Calculated properties

| formula | symmetry | case | method | result |
|---|---|---|---|---|
| RuY3Ca | P21/m, monoclinic | - | DFT (r2SCAN) | theoretical E_gap 0.00 eV |
| Al3MnNi2Y3 | P-62m, hexagonal | -2.25% biaxial strain in the (0001) plane | MACE-MPA-0 (machine-learned potential) | elastic strain energy 4.094 meV/atom; avg. in-plane stress (+ = tension) -1.595 GPa |
| Nb4B | Pmc21, orthorhombic | - | DFT (r2SCAN) | cell volume per atom 15.4 Å^3/atom |
| SnHfS3 | Pnma, orthorhombic | - | HSE06+D3 | magnetization M 0.00 Bohr magnetons per atom |
| C5H11Cl2O3V | P-1, triclinic | - | r2SCAN+rVV10 | theoretical minimum direct band gap 2.22 eV |
| brownmillerite-type Fe2Sr2O5 | Ima2, orthorhombic | - | r2SCAN+U | average Bader charge of Sr 1.60 e; average Bader charge of Fe 1.80 e; average Bader charge of O -1.36 e |
| Zn2Mg7 | P-3m1, trigonal | - | DFT (r2SCAN) | average Bader charge of Zn -2.77 e |
| calcite-type indium borate | R-3c, rhombohedral | - | GLLB-SC | theoretical Eg,dir − Eg (GLLB-SC) 0.47 eV |